According to r2SCAN0, Ca24Mg7CdO32 [Fmmm, No. 69] has a ΔHf of -3.03 eV/atom. According to r2SCAN+rVV10, Li2CdSnSe4 [Pna21, No. 33] has a ΔHf of -0.91 eV/atom. At the PET-OMat-S (machine-learned potential) level, SrZnGeSe4 [Ama2, No. 40] shows a ΔHf of -0.92 eV/atom. According to r2SCAN+rVV10, Hf2PNSe [Pnma, No. 62] has a ΔHf of -1.46 eV/atom. According to r²SCAN, Y2Pt12Si7 [P-3, No. 147] has a ΔHf of -0.96 eV/atom. At the PBEsol level, ZrTa2Nb3 [P4/mmm] shows a ΔHf of 0.04 eV/atom. According to PBEsol, YNi2Zn4 [I4/mmm, No. 139] has a ΔHf of -0.30 eV/atom. At the r2SCAN+rVV10 level, Li3InBr6 [C2/c, No. 15] shows a ΔHf of -1.44 eV/atom. At the r²SCAN level, orthorhombic lanthanum titanium trioxide [Pnma, No. 62] shows a ΔHf of -3.52 eV/atom. At the r²SCAN level, VRe8 [I4/mmm, No. 139] shows a ΔHf of 0.10 eV/atom. At the r²SCAN level, Y4Ga3Sn [Imm2, No. 44] shows a ΔHf of -0.78 eV/atom. At the r2SCAN+rVV10 level, (NH4)2InF5 [C2/c, No. 15] shows a ΔHf of -1.45 eV/atom. At the PBEsol level, Zr2NbCo4Ge4 [Imm2, No. 44] shows a ΔHf of -0.63 eV/atom. According to HSE06, Gd3YO6 [R-3, No. 148] has a ΔHf of -3.58 eV/atom. According to r²SCAN, Nb5MoInSn [Pmm2, No. 25] has a ΔHf of -0.12 eV/atom. At the r²SCAN level, SrLaAlO4 (SLAO) [I4mm, No. 107] shows a ΔHf of -3.44 eV/atom.